{"formula": "ScInTe3", "sg": "R3m", "case": "temperature: 600, bands: hse06, carriers: electrons, doping: 19", "xc": "AMSET without the carriers' screening of phonons (r2SCAN's bands fitted to HSE06's, with spin-orbit coupling)", "thermoelectric power from AMSET for 10¹⁹ electrons/cm³ at 600 K [μV/K]": -397, "peak n-type thermoelectric power factor S²σ at 600 K from AMSET [μW/(cm K²)]": 17.5, "n-type PF_max at 600 K (AMSET, best axis) [μW/(cm K²)]": 18.5, "n-type power factor anisotropy at 600 K (AMSET, best-axis peak over worst-axis value at the same doping)": 1.2, "ZT at optimal n-type doping (T = 600 K, assumed κL)": 0.72}